{"formula": "Pd4MnSc", "sg": "F-43m", "xc": "r²SCAN", "remark": "another spin order may be lower", "magnetic moment [μB per formula unit]": 4.99}
{"formula": "Ni6WTi", "sg": "P-6m2", "xc": "r²SCAN", "magnetic moment [μB per formula unit]": 0.00}
{"formula": "Co2K2Ge2O7", "sg": "Ama2", "xc": "PBE+U", "magnetic moment [μB per formula unit]": 0.00}
{"formula": "Ru2Ba5O9Cl2", "sg": "P6_3/mmc", "xc": "r²SCAN", "magnetic moment [μB per formula unit]": 0.00}
{"formula": "U2CoO6", "sg": "C2/c", "xc": "r2SCAN+U", "remark": "the magnetic order is undecided", "magnetic moment [μB per formula unit]": 5.00}
{"formula": "AgAsSe3", "sg": "Pca21", "xc": "r2SCAN+rVV10", "magnetic moment [μB per formula unit]": 0.00}
{"formula": "Al4C2SeS", "sg": "I-4", "xc": "r2SCANh", "magnetic moment [μB per formula unit]": 0.00}
{"formula": "Ru2Mn2Ti2ZrHf", "sg": "P-4m2", "xc": "r²SCAN", "remark": "doubtful; another spin order may be lower", "magnetic moment [μB per formula unit]": 1.38}
{"formula": "ZrTi3CrN5", "sg": "I4mm", "xc": "r²SCAN", "remark": "another spin order may be lower", "magnetic moment [μB per formula unit]": 2.47}
{"formula": "CoRbO2", "sg": "P4/nmm", "xc": "r2SCAN+U", "magnetic moment [μB per formula unit]": 0.00}
{"formula": "Sr2LuVO6", "sg": "Fm-3m", "xc": "PBE+U", "magnetic moment [μB per formula unit]": 0.00}
{"formula": "Fe3B2", "sg": "P4/mbm", "xc": "r²SCAN", "magnetic moment [μB per formula unit]": 7.19}
{"formula": "RuCa2AsO6", "sg": "C2/m", "xc": "MS-PBEl", "remark": "another spin order may be lower", "magnetic moment [μB per formula unit]": 1.0}
{"formula": "TmAgGe2Se4", "sg": "Cm", "xc": "r2SCAN+rVV10", "remark": "4f moments left out", "magnetic moment [μB per formula unit]": 0.00}
{"formula": "SiSe (silicon monoselenide)", "sg": "P-4m2", "xc": "r2SCAN+rVV10", "magnetic moment [μB per formula unit]": 0.00}
{"formula": "AgNiO2 (silver nickelate)", "sg": "Pnma", "xc": "r²SCAN", "magnetic moment [μB per formula unit]": 0.00}